## Tm2C2Te (C2/c, monoclinic)
HISS results
remark: 4f levels left out
calculated band gap by HISS: 0.00 eV